Simulation summary

RhGeO4 (Cmmm) | HSE (remark: without LO-TO splitting) | highest zone-center phonon 839 cm⁻¹
Ga2AlB2N5 (Imm2), at 6 GPa | HSE | computed band gap 4.20 eV